First-principles data

With r2SCAN+rVV10, we obtain for Tl2ReCl6 (Fm-3m) an energy above hull of 0.0 meV/atom, a cohesive energy of 3.45 eV/atom, a density of 5.81 g/cm³ and a formation energy with spin-orbit coupling of -1.109 eV/atom.

Calculations on LuIrSn (P-62m) with r²SCAN yield a nearest neighbours (Ir–Sn) of 2.73 Å and a nearest neighbours (Lu–Ir) of 2.96 Å.

With r²SCAN, we obtain for Cu2P7 (C2/m) a mean phonon frequency (Cu) of 147 cm-1 and a mean phonon frequency (P) of 319 cm-1.

With r2SCAN+rVV10, we obtain for K4Y3PuSe8 (R-3m) a net moment of 0.31 μB per atom.

With HSE06+SOC, we obtain for CB electrons in Y2MoSiO8 (I-4) a Seebeck coefficient at 600 K (doping 1e+18 per cm³) of -743 μV/K, a Seebeck coefficient at 600 K (doping 1e+19 per cm³) of -545 μV/K, a Seebeck coefficient at 600 K (doping 1e+20 per cm³) of -347 μV/K and a Seebeck coefficient at 600 K (doping 1e+21 per cm³) of -153 μV/K.

Calculations on a N substitutional on O (N_O) in columbite-type zinc metavanadate (8d (0.08, 0.12, 0.6), at the defect's most favourable chemical potentials) with r2SCAN with HSE06 band edges (remark: further charges may be stable) yield a formation energy with Fermi level at valence band top (charge +3) of -1.38 eV, a formation energy with Fermi level at valence band top (charge +2) of 0.43 eV, a formation energy with Fermi level at valence band top (charge +1) of 2.47 eV, a formation energy with Fermi level at valence band top (charge 0) of 4.33 eV and a formation energy with Fermi level at valence band top (charge -1) of 5.84 eV.

With HSE, we obtain for FrMgVF6 (Imma) a calculated least direct gap of 3.77 eV and a calculated band gap with spin-orbit coupling of 3.76 eV.

Calculations on a Si substitutional on Ga (Si_Ga) in α-gallium nitride (under the most favorable growth conditions for the defect) with r2SCAN with HSE06 band edges (remark: further charges may be stable) yield a formation energy with Fermi level in mid gap of -0.54 eV.